Simulation summary

Q: What does DFT-r2SCAN give for BaCa<sub>2</sub>GeF<sub>2</sub> (P-3m1)?
A: The heat of formation is -2.4 eV atom⁻¹.